Calculations on Ca3La2Au2 (C2/m) with r2SCAN yield a resistivity times mean free path along worst axis of 56.7 ×10⁻¹⁶ Ω m².

Calculations on BaCa3Rh (Pmma) with r2SCAN yield a resistivity times mean free path along worst axis of 63.6 ×10⁻¹⁶ Ω m² and a spin polarisation of current of -14 %.

Calculations on Sc5MgZn6 (Immm) with r2SCAN yield a resistivity times mean free path along worst axis of 21.9 ×10⁻¹⁶ Ω m².

Calculations on Y3NbN4 (Cmmm) with r2SCAN yield a resistivity times mean free path along worst axis of 18.8 ×10⁻¹⁶ Ω m².

Calculations on Cu5Ge2 (R-3m) with r2SCAN yield a resistivity times mean free path along worst axis of 9.67 ×10⁻¹⁶ Ω m².

Calculations on YIr4B4 (P42/n) with r2SCAN yield a resistivity times mean free path along worst axis of 52.6 ×10⁻¹⁶ Ω m².

Calculations on CaCo2Ga2 (I4/mmm) with r2SCAN yield a resistivity times mean free path along worst axis of 223 ×10⁻¹⁶ Ω m².

Calculations on BaRu2Ga3 (Cmcm) with r2SCAN yield a resistivity times mean free path along worst axis of 26.3 ×10⁻¹⁶ Ω m².